Calculated properties

ZrRhSb [F-43m] was studied in DFT (r2SCAN), where its maximum longitudinal piezoelectric stress coefficient equals 0.37 C/m², its maximum longitudinal piezoelectric strain coefficient equals 2.6 pC/N, its max. piezo charge constant d (shear mode) equals 4.4 pC/N, its magnitude of the hydrostatic piezoelectric strain constant equals 0.0 pC/N, its piezoelectric voltage constant g_33 maximized over crystal orientation equals 13.3 mV m/N and its largest electromechanical coupling k_t² equals 0.3 %.

Sr2AuSi2 [C2/m] was studied in DFT (r2SCAN), where its ε_2^inter(0.5 eV) equals 17, its ε_2^inter(0.75 eV) equals 13, its ε_2^inter(1 eV) equals 17, its ε_2^inter(1.25 eV) equals 13, its ε_2^inter(1.5 eV) equals 12 and its ε_2^inter(2 eV) equals 12.

Sr2PN3 [Cmce] (300 K) was studied in DFT (r2SCAN), where its lattice contribution to the thermal conductivity equals 6.7 W m⁻¹ K⁻¹, its κ_lat without phonon-isotope scattering equals 6.7 W m⁻¹ K⁻¹, its phonon thermal conductivity κ_ph in grains of size 100 nm equals 3.9 W m⁻¹ K⁻¹, its phonon thermal diffusivity equals 3.2 mm²/s, its heat capacity at constant volume (C_v) equals 2.09 MJ/(m³ K) and its anharmonic phonon line width in % of frequency (heat-capacity-weighted average) equals 1.4.

Within LAK, α-BiB3O6 [C2] is found to have a polycrystalline shear modulus G of 31.6 GPa, an isotropic Young's modulus of 79.8 GPa, a ν (polycrystalline) of 0.264, an elastic stiffness constant C11 of 218 GPa, an elastic stiffness constant C12 of 72.4 GPa and an elastic stiffness constant C13 of 66.6 GPa.